Ca₃Ga₂Ge₃O₁₂ garnet
functional: r²SCAN
minimum Ge–O interatomic distance: 1.77 angstrom
minimum Ga–O interatomic distance: 1.99 angstrom
minimum Ca–O interatomic distance: 2.37 angstrom

MgIn₅ in Cmmm
functional: r²SCAN
interband part of Im ε(ω) at a photon energy of 3 eV: 3.8
interband part of Im ε(ω) at a photon energy of 5 eV: 0.83

amorphous Si57Mg43 oxide
functional: r2SCAN+rVV10
remark: a learned potential made the glass
average Mg Born effective charge Z*: 2.02 e
average O Born effective charge Z*: -1.68 e
average Si Born effective charge Z*: 3.11 e

Bi₈Ga₁₄TiRuO₃₆ in P2
functional: r2SCANh
calculated band gap with SOC: 1.61 eV
crystallographic density D_x: 7.20 g/cm3
formation energy ΔE_cp relative to the most competing phases: 20 meV atom⁻¹

Zn₇In₆ in R3̄m
functional: r²SCAN
mean Zn Bader volume: 16.5 Å^3
mean In Bader volume: 25.5 Å^3

Ba₅Ir₂O₉ in P321
functional: r²SCAN
maximum longitudinal piezoelectric stress coefficient: 0.04 C m⁻²
piezoelectric coefficient d_33 maximized over crystal orientation: 0.6 pC/N
maximum shear piezoelectric coefficient d: 1.2 pC/N
absolute hydrostatic piezoelectric constant d_h: 0.0 pC/N
effective g_33 along the optimum direction: 3.9 mV m/N
largest electromechanical coupling k_t²: 0.0 %

KMnW₂O₈ in C2/m
functional: r2SCAN+U
mean Mn spin magnetic moment including the spin polarization it induces: 4 μ_B

SrMn2Sb2 in P-3m1
functional: PET-OMat-S (machine-learned potential)
remark: not the ground state; doubtful: it relaxed to a cell whose proportions differ from the given one's by over 8%
lowest optical-branch frequency at the BZ center (negative for an imaginary mode): 53.97 cm-1

ZrMo₄VN₆ in R3
functional: GGA-PBEsol
ΔH_f: -0.76 eV per atom

GeSiO4 in I-4
functional: r²SCAN
remark: signs depend on the cell's orientation
Pockels tensor component r63 (electronic part): -0.82 pm/V
Pockels tensor component r41 (electronic part): -0.81 pm/V
Pockels tensor component r51 (electronic part): 0.38 pm/V
Pockels tensor component r13 (electronic part): 0.39 pm/V

Cu5Zn2Ge in I4/mmm
functional: r²SCAN
ΔH_f: -0.03 eV per atom

PtC in P2₁/m
functional: r2SCAN+rVV10
crystallographic density D_x: 14.17 g/cm3
formation energy ΔE_cp relative to the most competing phases: 89 meV atom⁻¹
cohesive energy (E_coh): 6.83 eV per atom
total density of states (TDOS) at E_F: 0.84 per eV per atom

IrPt4Ni7 in P-3m1, Co substituting for Ni (site 1 of 4), 14.3% Co
functional: GGA-PBEsol
a-axis length: 2.645 angstrom
unit cell dimension c: 24.86 angstrom
⟨d⟩ from the doped site to its 12 NNs: 2.628 angstrom
atomic volume change ΔΩ/Ω_0: 0.073 %

LaFCl₂ in R3m, +0.5% uniaxial strain parallel to [11̄00]
functional: HSE06+D3
calculated bandgap energy: 5.97 eV

Sr₂ScAlSe₅ in Cmc2₁
functional: r2SCAN+rVV10 shifted to the HSE06 gap
refractive index n_a at 589 nm: 2.62
b-axis refractive index at 589 nm: 2.56
n_c(589 nm): 2.56

Sc₂Ni₄ZnGa₃ in P4̄m2
functional: r²SCAN
Fermi-level density of states: 0.45 per eV per atom

CrGeMoO₆ in P4₂nm
functional: r2SCAN+U
antiferromagnetic ordering temperature: 100 K
magnetic transition temperature (MFA): 150 K
θ_CW: 24 K
bandwidth of the spin-wave dispersion: 94 meV
maximum magnon velocity: 8.1 km s⁻¹
slowest spin-wave velocity v_sw: 5.6 km s⁻¹

amorphous Si₆₈N₂₄O₈ (2.502 g/cm3)
functional: r2SCAN+rVV10
remark: a learned potential made the glass
specific heat capacity in the harmonic approximation at 100 K: 0.248 J/g·K
specific heat capacity in the harmonic approximation at 150 K: 0.414 J/g·K
specific heat capacity in the harmonic approximation at 200 K: 0.546 J/g·K
specific heat capacity in the harmonic approximation at 250 K: 0.648 J/g·K
specific heat capacity in the harmonic approximation at 300 K: 0.726 J/g·K
specific heat capacity in the harmonic approximation at 400 K: 0.832 J/g·K

Pb₅HgSe₆ in C2/m, ε_biax = +1.5% in the (001) plane
functional: r²SCAN
strain energy: 2.527 meV atom⁻¹
direction-averaged in-plane stress σ_ip (positive for tension): 0.955 GPa

Cu₁₂Si₁₂O₃₇ in P1
functional: r2SCAN+U
shear modulus G: 36 GPa
tensile modulus: 95 GPa

HfPdGa in P6̄2c
functional: r²SCAN
Hf 5d contribution to N(E_F) in states per eV per Hf atom: 0.59
Pd 4d contribution to N(E_F) in states per eV per Pd atom: 0.14
Ga 4s contribution to N(E_F) in states per eV per Ga atom: 0.024
Ga 4p contribution to N(E_F) in states per eV per Ga atom: 0.17

C₁₀H₈CoN₆O₄S₂ in P1̄
functional: r2SCAN+rVV10
energy above the convex hull: 480 meV atom⁻¹
cohesive energy (E_coh): 4.76 eV per atom
crystallographic density D_x: 1.97 g/cm3

CsAu2P in Cmcm, (010) surface, 14.4 Å film
functional: PET-MAD-S 1.6 (machine-learned potential)
surface formation energy: 0.20 J m⁻²

GaN, Nᵢ–Ge_Ga center
functional: HSE
remark: shallow levels aren't counted
highest stable charge state: 2 e
lowest stable q: 0 e